Calculated properties

According to r²SCAN+U shifted to the HSE06 gap, Bi2CoAlO6 (space group R3) has a static index of refraction (electronic only) of 2.44, a clamped-ion dielectric permittivity ε(∞) of 5.95, a 589 nm refractive index of 2.55, a static electronic birefringence of 0.050, a birefringence at a wavelength of 589 nm of 0.066 and a reciprocal dispersive power of 17.
At the r²SCAN+rVV10 shifted to the HSE06 gap level, RbYBe2Br8 (space group R-3) shows a static index of refraction (electronic only) of 1.85, a clamped-ion dielectric permittivity ε(∞) of 3.40, a 589 nm refractive index of 1.88, a static electronic birefringence of 0.008, a birefringence at a wavelength of 589 nm of 0.010 and a reciprocal dispersive power of 31.
According to r²SCAN+rVV10 shifted to the HSE06 gap, C₁₇H₁₄O (space group P-1) has a static index of refraction (electronic only) of 1.86, a clamped-ion dielectric permittivity ε(∞) of 3.47, a 589 nm refractive index of 1.96, a static electronic birefringence of 0.440, a birefringence at a wavelength of 589 nm of 0.559 and a photon energy at which the direct absorption coefficient reaches 1 μm⁻¹ of 2.70 eV.
At the r²SCAN+rVV10 shifted to the HSE06 gap level, Rb₂NaLaCl₆ (space group P2₁/c) shows a static index of refraction (electronic only) of 1.62, a clamped-ion dielectric permittivity ε(∞) of 2.62, a 589 nm refractive index of 1.64, a static electronic birefringence of 0.004, a birefringence at a wavelength of 589 nm of 0.004 and a reciprocal dispersive power of 49.
According to r²SCAN+rVV10 shifted to the HSE06 gap, K₇O₂I₂Cl (space group I4/mmm) has a static index of refraction (electronic only) of 1.67, a clamped-ion dielectric permittivity ε(∞) of 2.77, a 589 nm refractive index of 1.71, a static electronic birefringence of 0.010, a birefringence at a wavelength of 589 nm of 0.009 and a photon energy at which the direct absorption coefficient reaches 1 μm⁻¹ of 2.60 eV.
At the r²SCAN+U+rVV10 shifted to the HSE06 gap level, V(CO₃)₂ (space group P-1) shows a static index of refraction (electronic only) of 2.02, a clamped-ion dielectric permittivity ε(∞) of 4.08, a 589 nm refractive index of 2.11, a static electronic birefringence of 0.482, a birefringence at a wavelength of 589 nm of 0.557 and a reciprocal dispersive power of 14.
At the r²SCAN shifted to the HSE06 gap level, Cs₂NaAlH₆ (space group R-3m) shows a static index of refraction (electronic only) of 1.81, a clamped-ion dielectric permittivity ε(∞) of 3.27, a 589 nm refractive index of 1.86, a static electronic birefringence of 0.011, a birefringence at a wavelength of 589 nm of 0.012 and a reciprocal dispersive power of 24.
At the r²SCAN shifted to the HSE06 gap level, Dy₄B₆O₁₅ (space group C2/c) shows a static index of refraction (electronic only) of 1.82, a clamped-ion dielectric permittivity ε(∞) of 3.30, a 589 nm refractive index of 1.83, a static electronic birefringence of 0.023, a birefringence at a wavelength of 589 nm of 0.024 and a reciprocal dispersive power of 72.
At the r²SCAN shifted to the HSE06 gap level, Ni₂InSeS₂ (space group Cc) shows a static index of refraction (electronic only) of 3.69, a clamped-ion dielectric permittivity ε(∞) of 13.6, a 589 nm refractive index of 3.50, a static electronic birefringence of 0.522, a birefringence at a wavelength of 589 nm of 0.603 and a photon energy at which the direct absorption coefficient reaches 1 μm⁻¹ of 1.48 eV.
According to r²SCAN+rVV10 shifted to the HSE06 gap, Sb₄O₅F₂ (space group P2₁/c) has a static index of refraction (electronic only) of 2.00, a clamped-ion dielectric permittivity ε(∞) of 4.00, a 589 nm refractive index of 2.07, a static electronic birefringence of 0.102, a birefringence at a wavelength of 589 nm of 0.120 and a reciprocal dispersive power of 21.
At the r²SCAN+rVV10 shifted to the HSE06 gap level, C₁₂H₁₃N₃O₄S (space group P-1) shows a static index of refraction (electronic only) of 1.81, a clamped-ion dielectric permittivity ε(∞) of 3.29, a 589 nm refractive index of 1.93, a static electronic birefringence of 0.187, a birefringence at a wavelength of 589 nm of 0.324 and a photon energy at which the direct absorption coefficient reaches 1 μm⁻¹ of 2.16 eV.
In experiments on PbSe (Fm-3m), the refractive index is 4.624 (at 1060 nm). In experiments on PbSe (cubic, Fm-3m), the electronic permittivity is 24. At the r²SCAN+rVV10 shifted to the HSE06 gap level, PbSe (space group Cmcm) shows a static index of refraction (electronic only) of 3.85, a clamped-ion dielectric permittivity ε(∞) of 14.8, a 589 nm refractive index of 4.98, a static electronic birefringence of 0.654, a birefringence at a wavelength of 589 nm of 0.734 and a photon energy at which the direct absorption coefficient reaches 1 μm⁻¹ of 1.37 eV.
At the r²SCAN+rVV10 shifted to the HSE06 gap level, Pb₄GeTe₅ (space group I4) shows a static index of refraction (electronic only) of 4.87, a clamped-ion dielectric permittivity ε(∞) of 23.7, a 589 nm refractive index of 6.82, a static electronic birefringence of 0.494, a birefringence at a wavelength of 589 nm of 0.373 and a photon energy at which the direct absorption coefficient reaches 1 μm⁻¹ of 1.31 eV.
According to r²SCAN+rVV10 shifted to the HSE06 gap, C₁₃H₁₀N₂O₂ (space group P-1) has a static index of refraction (electronic only) of 1.79, a clamped-ion dielectric permittivity ε(∞) of 3.20, a 589 nm refractive index of 1.84, a static electronic birefringence of 0.504, a birefringence at a wavelength of 589 nm of 0.562 and a reciprocal dispersive power of 21.
At the r²SCAN+U shifted to the HSE06 gap level, RaNi₂(AsO₄)₂ (space group R-3) shows a static index of refraction (electronic only) of 1.83, a clamped-ion dielectric permittivity ε(∞) of 3.34, a 589 nm refractive index of 1.86, a static electronic birefringence of 0.023, a birefringence at a wavelength of 589 nm of 0.026 and a reciprocal dispersive power of 44.
At the r²SCAN+rVV10 shifted to the HSE06 gap level, LaNdH₂I₄ (space group P-6m2) shows a static index of refraction (electronic only) of 2.25, a clamped-ion dielectric permittivity ε(∞) of 5.04, a 589 nm refractive index of 2.34, a static electronic birefringence of 0.017, a birefringence at a wavelength of 589 nm of 0.026 and a reciprocal dispersive power of 18.